Simulation summary

## W3RhB3 (space group Cmcm), C substituting for B (next to 2 B), 1 in 18
r²SCAN results
density of electronic states g(E) within roughly 0.4 eV on either side of the Fermi level: 0.380 states/eV per atom

## Y₂Ir₃Zn (space group R3̄m), Mn_Ir center, 1 out of 12
TM results
density of electronic states g(E) within roughly 0.4 eV on either side of the Fermi level: 0.727 states/eV per atom
spin polarization near the Fermi level: -5.15 %
net spin magnetic moment per cell: 3.414 μ_B
largest single-site spin moment (m_max): 3.197 μ_B

## TaFeAs (space group Pnma), neutral V_Ta center, supercell of 24 atoms
LDA results
density of electronic states g(E) within roughly 0.4 eV on either side of the Fermi level: 0.747 states/eV per atom

## TaPd5 (space group C2/m)
LAK results
density of electronic states g(E) within roughly 0.4 eV on either side of the Fermi level: 0.484 states/eV per atom

## In₃Te₄ (space group R3̄m), Sn_In center (site 1 of 2), 1 out of 12
r2SCAN+D3(BJ) results
remark: doubtful
density of electronic states g(E) within roughly 0.4 eV on either side of the Fermi level: 0.213 states/eV per atom

## SnPt3S4Se4 (space group P3m1), at 0.5 GPa
LDA results
density of electronic states g(E) within roughly 0.4 eV on either side of the Fermi level: 0.159 states/eV per atom

## 6H-BaFeO₃ (space group P6₃/mmc), S_O center (site 2 of 2), 1 out of 18
r²SCAN results
density of electronic states g(E) within roughly 0.4 eV on either side of the Fermi level: 0.247 states/eV per atom
spin polarization near the Fermi level: -83.66 %
net spin magnetic moment per cell: 20 μ_B
largest single-site spin moment (m_max): 3.777 μ_B

## TaNbCN (space group R3̄m)
PBEsol results
density of electronic states g(E) within roughly 0.4 eV on either side of the Fermi level: 0.330 states/eV per atom

## V₆Cr₅Al (space group Immm), Fe_V center (next to 2 Al, 6 Cr and 6 V), 8.33% Fe doping
HSE06 results
density of electronic states g(E) within roughly 0.4 eV on either side of the Fermi level: 0.504 states/eV per atom

## Ba₂AuCu (space group Pmc2₁)
HSE06 results
density of electronic states g(E) within roughly 0.4 eV on either side of the Fermi level: 0.555 states/eV per atom

## LiCa₅Zn₅Sn (space group Imm2)
rVV10 results
density of electronic states g(E) within roughly 0.4 eV on either side of the Fermi level: 0.556 states/eV per atom

## Ti₂Nb₄CN₅ (space group P1), neutral V_Nb center (site 1 of 4), supercell of 36 atoms
PBEsol results
density of electronic states g(E) within roughly 0.4 eV on either side of the Fermi level: 0.382 states/eV per atom

## Ba₂GaSn₆ (space group Fm3̄m), Ge_Ga center, 1 out of 4
HSE12 results
density of electronic states g(E) within roughly 0.4 eV on either side of the Fermi level: 0.392 states/eV per atom

## Ca₃LaRh₄Sn₈ (space group Cm)
r²SCAN results
density of electronic states g(E) within roughly 0.4 eV on either side of the Fermi level: 0.388 states/eV per atom
alloy formation enthalpy from the Cmcm parent compounds CaRhSn₂ and LaRhSn₂: 0.783 meV/atom

## Ca₂IrSn₈ (space group P4/mmm), Sr_Ca center, 1 out of 8
HSE06 results
density of electronic states g(E) within roughly 0.4 eV on either side of the Fermi level: 0.320 states/eV per atom

## GeSi₃C₃Sn (space group P3m1)
r²SCAN results
density of electronic states g(E) within roughly 0.4 eV on either side of the Fermi level: 0.114 states/eV per atom